hexagonal FeGe in P6/mmm by AM05 → volume of the unit cell (6 atoms) 82.44 Å³